LDA run on mercury lead fluoride HgPbF₆ (space group R3̄, #148) (remark: doubtful: it relaxed to a cell whose proportions differ from the given one's by over 8%) finished: volume of the conventional unit cell (hexagonal axes, 24 atoms) = 344.9 Å³
r2SCAN run on MnSbSe₂Br (space group Pnma, #62) (remark: not the ground state) finished: volume of the conventional unit cell = 520.5 Å³, number of formula units Z = 4, volume per atom = 26.02 Å³
PBE run on 2H-carborundum finished: volume of the conventional unit cell (4 atoms) = 42.27 Å³
r2SCAN+rVV10 run on Rb₄AsCl₃ (space group P2₁, #4) finished: volume of the conventional unit cell (Z = 4) = 1109 Å³